Calculated properties

Crystal; Symmetry; Functional; Result
KNa2YCl6 (potassium sodium yttrium chloride); R-3; GGA-PBEsol; "conventional cell volume (hexagonal axes) 867.2 Å³; number of atoms in the cell 30"
BaC2 (barium carbide); C2/c; LDA; "unit cell volume 263.1 Å³; number of atoms in the cell 12"
Hf2Zr2Se4STe3; Pm; r2SCAN+D3(BJ); unit cell volume (12 atoms) 329.5 Å³
WCd3Zn4Sn8Sb16; I-4; r2SCAN+rVV10; "unit cell volume 2077 Å³; number of formula units Z 2"
SiS2; Fd-3m; r²SCAN; "unit-cell volume 843.4 Å³; number of formula units Z 16"
Na2YAuCl6 (sodium yttrium gold chloride); Fm-3m; GGA-PBE; "cell volume 1203 Å³; number of atoms in the cell 40; volume per atom 30.09 Å³"
ilmenite CdSnO3; -; SOGGA11; volume of the conventional unit cell (hexagonal axes, Z = 6) 409.8 Å³
BaCuAs2 (barium copper arsenide); R-3m; r²SCAN; "unit-cell volume (hexagonal axes) 285.2 Å³; number of atoms in the cell 12; volume per atom 23.77 Å³"
CaYCu2Ge2 (calcium yttrium copper germanide); P-3m1; PET-OMat-S (machine-learned potential); unit-cell volume (Z = 1) 118.9 Å³
Na2TaNbO6; P4/m; GGA-PBE; "volume of the conventional unit cell 122.5 Å³; number of atoms in the cell 10"
W6B3C; Amm2; vdW-DF; unit cell volume (Z = 2) 239.2 Å³
Pb2ZnPuO8 (lead zinc plutonium oxide); C2/m; r²SCAN; "conventional cell volume 336.5 Å³; number of atoms in the cell 24"
half-Heusler LiZnP; -; PBE0; unit-cell volume (12 atoms) 187.7 Å³
chalcopyrite CdSnAs2; -; r²SCAN; cell volume (Z = 4) 454.0 Å³
Al3InO4Cl4; Fmm2; rVV10; unit cell volume (48 atoms) 785.4 Å³
spinel ZnGa2O4; -; LDA; "volume of the unit cell 565.0 Å³; number of formula units Z 8"